DFT results

At the DFT (r2SCAN) level, V2Pd8Cu [Immm] shows a Cu quadrupolar coupling magnitude of 7.80 MHz and a highest Cu NQR frequency of 4.27 MHz.